[r²SCAN+rVV10] C6H7ClN2O3 (P21/c): H–N nearest-neighbor distance = 1.06 angstrom, C–H nearest-neighbor distance = 1.08 angstrom, O–N nearest-neighbor distance = 1.22 angstrom, C–O nearest-neighbor distance = 1.31 angstrom, nearest-neighbour C–C distance = 1.37 angstrom, H–Cl nearest-neighbor distance = 1.96 angstrom
[HSE] O2Sc2Te(103) surface (I4/mmm), outermost layer O, subsurface Sc2Te, from the bulk band edges: surface EA = 4.0 eV
[r²SCAN] GeHfMn (I4/mmm): DOS at the Fermi level = 0.62 per eV per atom
[MEAM (force field)] L12 Pt3V, +2% uniaxial deformation along [111]: lowest zone-center optical phonon frequency (negative if imaginary) = 121.0 cm-1
[r²SCAN+rVV10] RhAuBi4 (C2/c): interband part of Im ε(ω) at a photon energy of 3 eV = 21, interband part of Im ε(ω) at a photon energy of 5 eV = 7.5
[r²SCAN] CsNpO8V2 (C2/m), 237Np Mössbauer parameters: Np Mössbauer shift δ (w.r.t. NpAl2) = -39 mm/s
[r²SCAN] HgNi (Pm-3m): N_3d(E_F) of Ni in states/(eV·Ni atom) = 0.77, N_5d(E_F) of Hg in states/(eV·Hg atom) = 0.025
[AM05] SbSnTi4 (P-6m2), 1/1 SL (remark: doubtful: it includes the strain energy of another functional's geometry): E_f = -0.4 eV per atom
[GGA-PBEsol] GeSb2SrZn (Cmc21): cell volume per atom = 26 Å3/atom
[OFR2] Y3As2Bi (P-3m1), +0.8% biaxial strain in the (0001) plane: DOS near E_F (about ±0.2 eV) = 0.173 states/eV per atom, energy relative to the unstrained structure = 1.009 meV atom⁻¹, mean in-plane normal stress in the tension-positive convention = 0.999 GPa
[mBEEF] bixbyite La2O3, substitutional K on the La site (K_La) (site 1 of 2), 1/16 substitution: net spin magnetization integrated over the cell = 2 Bohr magnetons, maximum local spin moment = 0.132 Bohr magnetons
[HSE] B3 AlAs, substitutional Be on the Al site (Be_Al) (remark: shallow levels aren't counted): equilibrium charge state over the whole gap = -1 e